formula	theory	remark	result
Ba$_{2}$Nb$_{5}$O$_{9}$(001) (P4/mmm) grown on YZn(100) (Pm$\bar{3}$m)	r2SCAN+rVV10	-	work of separation 2.03 J m-2; shortest interatomic distance across the interface 2.34 angstrom; contact potential difference Φ(Ba$_{2}$Nb$_{5}$O$_{9}$) − Φ(YZn) -0.441 eV
CaF$_{2}$(111) (Fm$\bar{3}$m) grown on MgAl$_{2}$C$_{2}$(10$\bar{1}$1) (P$\bar{3}$m1), lattice match 2	r2SCAN+rVV10	-	work of separation 0.702 J m-2; shortest interatomic distance across the interface 1.86 angstrom; dipole-induced potential shift at the interface -1.23 eV
ZnP$_{2}$(001) (P4$_{3}$2$_{1}$2) grown on Nd$_{2}$O$_{2}$Se(0001) (P$\bar{3}$m1)	r2SCAN+rVV10	-	work of separation 0.74 J m-2; shortest interatomic distance across the interface 1.98 angstrom; dipole-induced potential shift at the interface 0.99 eV
Ir(111)/rutile-type SnO$_{2}$(100) interface	r2SCAN+rVV10	this method failed a lab check: a work of adhesion's change between two substrates	work of separation 1.62 J m-2; work of adhesion W$_{ad}$ (at most 2γ_metal) 1.62 J m-2; contact angle 116 deg
SrPd$_{2}$(100) (Fd$\bar{3}$m) grown on HfSi(110) (Pnma)	r2SCAN+rVV10	-	work of separation 2.47 J m-2; shortest interatomic distance across the interface 2.27 angstrom; contact potential difference Φ(SrPd$_{2}$) − Φ(HfSi) 0.05 eV
Si$_{2}$N$_{2}$O(110) (Cmc2$_{1}$) grown on Sr$_{2}$Ge(100) (Pnma)	r2SCAN+rVV10	-	work of separation 2.66 J m-2; shortest interatomic distance across the interface 2.35 angstrom; dipole-induced potential shift at the interface 1.87 eV
ZnO(10$\bar{1}$0) (P6$_{3}$mc) grown on BeO(0001)A (P6$_{3}$mc)	r2SCAN+rVV10	-	work of separation 1.52 J m-2; shortest interatomic distance across the interface 1.63 angstrom; dipole-induced potential shift at the interface 0.739 eV
Ni(001) on MgGa2O4(001) (spinel structure)	r2SCAN+rVV10	this method failed a lab check: a work of adhesion's change between two substrates	work of separation 1.26 J m-2; work of adhesion W$_{ad}$ (at most 2γ_metal) 1.26 J m-2; contact angle 125 deg
Pn-3m Ag2O(110) on F-43m GaAs(110)	r2SCAN+rVV10	-	work of separation 1.54 J m-2; shortest interatomic distance across the interface 1.85 angstrom; dipole-induced potential shift at the interface -0.497 eV
Ir(111) (Fm$\bar{3}$m) grown on GaGeTe(0001) (R$\bar{3}$m)	r2SCAN+rVV10	this method failed a lab check: work of separation	work of separation 1.20 J m-2
NbTe$_{2}$(20$\bar{1}$) (C2/m) grown on WC(11$\bar{2}$0) (P$\bar{6}$m2)	r2SCAN+rVV10	-	work of separation 1.41 J m-2; shortest interatomic distance across the interface 2.57 angstrom; contact potential difference Φ(NbTe$_{2}$) − Φ(WC) 0.174 eV
B$_{6}$As(10$\bar{1}$1) (R$\bar{3}$m) grown on GaN(110) (F$\bar{4}$3m)	r2SCAN+rVV10	-	work of separation 3.53 J m-2; shortest interatomic distance across the interface 1.55 angstrom; dipole-induced potential shift at the interface 1.28 eV
C2/c PrNbO4(22-1) on Pmn21 Cu2MgSiSe4(010)	r2SCAN+rVV10	-	work of separation 0.80 J m-2; shortest interatomic distance across the interface 1.99 angstrom; dipole-induced potential shift at the interface -0.44 eV
Pm-3m KMgF3(110) on Fd-3m Ge(110), fit 2	r2SCAN+rVV10	-	work of separation 0.673 J m-2; shortest interatomic distance across the interface 2.11 angstrom; dipole-induced potential shift at the interface -1.35 eV
HfZrO$_{4}$(001) (P2$_{1}$) [ferroelectric hafnia (100)] grown on CaWO$_{4}$(001) (I4$_{1}$/a)	r2SCAN+rVV10	-	work of separation 2.27 J m-2; shortest interatomic distance across the interface 2.21 angstrom; dipole-induced potential shift at the interface 0.388 eV
MoTe$_{2}$(0001) (P6$_{3}$/mmc) grown on BaCO$_{3}$(001) (Pnma)	r2SCAN+rVV10	-	work of separation 0.25 J m-2; shortest interatomic distance across the interface 3.40 angstrom; dipole-induced potential shift at the interface 0.42 eV
TmMg(110) (Pm$\bar{3}$m) grown on B$_{13}$C$_{2}$(01$\bar{1}$2) (R$\bar{3}$m)	r2SCAN+rVV10	-	work of separation 4.25 J m-2; shortest interatomic distance across the interface 2.23 angstrom; contact potential difference Φ(TmMg) − Φ(B$_{13}$C$_{2}$) -1.29 eV
BaTiO$_{3}$(11$\bar{2}$0) (R3m) grown on YScO$_{3}$(001) (Pnma)	r2SCAN+rVV10	-	work of separation 2.73 J m-2; shortest interatomic distance across the interface 2.05 angstrom; dipole-induced potential shift at the interface -0.23 eV
HfSe$_{3}$(001) (P2$_{1}$/m) grown on PbTiO$_{3}$(100) (P4mm)	r2SCAN+rVV10	-	work of separation 0.42 J m-2; shortest interatomic distance across the interface 3.01 angstrom; dipole-induced potential shift at the interface -0.55 eV
Hf(10$\bar{1}$0) (P6$_{3}$/mmc) grown on AlGaN$_{2}$(010) (Pmc2$_{1}$) [wurtzite (10-10)]	r2SCAN+rVV10	this method failed a lab check: work of separation	work of separation 4.30 J m-2
Ru(0001) (P6$_{3}$/mmc) grown on SrTe(100) (Fm$\bar{3}$m)	r2SCAN+rVV10	this method failed a lab check: work of separation	work of separation 1.43 J m-2
Pd$_{4}$Se(100) (P$\bar{4}$2$_{1}$c) grown on RbLuSe$_{2}$(10$\bar{1}$4) (R$\bar{3}$m)	r2SCAN+rVV10	this method failed a lab check: work of separation	work of separation 1.38 J m-2
InSbS$_{3}$(001) (Pnma) grown on La$_{2}$O$_{3}$(110) (Ia$\bar{3}$)	r2SCAN+rVV10	-	work of separation 0.53 J m-2; shortest interatomic distance across the interface 1.99 angstrom; dipole-induced potential shift at the interface 1.87 eV
IrO$_{2}$(100) (P4$_{2}$/mnm) grown on Ga$_{2}$Se$_{3}$(010) (Cc), lattice match 2	r2SCAN+rVV10	this method failed a lab check: work of separation	work of separation 1.24 J m-2
LaMg$_{3}$(110) (Fm$\bar{3}$m) grown on CaF$_{2}$(110) (Fm$\bar{3}$m)	r2SCAN+rVV10	this method failed a lab check: work of separation	work of separation 0.686 J m-2
KLaS$_{2}$(0001) (R$\bar{3}$m) grown on Ge$_{2}$Sb$_{2}$Te$_{5}$(0001) (P$\bar{3}$m1)	r2SCAN+rVV10	-	work of separation 0.23 J m-2; shortest interatomic distance across the interface 3.63 angstrom; dipole-induced potential shift at the interface -1.55 eV
Cu(001)/Ga$_{2}$O$_{3}$(010) (β-gallia type) interface	r2SCAN+rVV10	this method failed a lab check: a work of adhesion's change between two substrates	work of separation 1.81 J m-2; work of adhesion W$_{ad}$ (at most 2γ_metal) 1.81 J m-2; contact angle 96 deg
NaCl(100) (Fm$\bar{3}$m) grown on AlGaAs$_{2}$(100) (P$\bar{4}$m2) [zincblende (110)], lattice match 2	r2SCAN+rVV10	-	work of separation 0.374 J m-2; shortest interatomic distance across the interface 2.41 angstrom; dipole-induced potential shift at the interface -1.66 eV
AgGaTe$_{2}$(110) (I$\bar{4}$2d) grown on CuAlTe$_{2}$(110) (I$\bar{4}$2d)	r2SCAN+rVV10	-	work of separation 0.90 J m-2; shortest interatomic distance across the interface 2.56 angstrom; dipole-induced energy shift at the interface -0.05 eV
Ta(110) on Al-ended Ti2AlN(0001) (211 MAX structure)	r2SCAN+rVV10	-	work of separation 4.07 J m-2; work of adhesion W$_{ad}$ (at most 2γ_metal) 4.07 J m-2; contact angle 64.9 deg; interfacial distance 2.24 angstrom
Ni(111)/K-ended cubic perovskite-type KMgF$_{3}$(001) interface	r2SCAN+rVV10	this method failed a lab check: a work of adhesion's change between two substrates	work of separation 0.34 J m-2; work of adhesion W$_{ad}$ (at most 2γ_metal) 0.34 J m-2; contact angle 150 deg
P6/mmm TiB2(10-11) on Fm-3m Ag(111)	r2SCAN+rVV10	-	work of separation 2.19 J m-2; shortest interatomic distance across the interface 2.26 angstrom; contact potential difference Φ(TiB$_{2}$) − Φ(Ag) 0.13 eV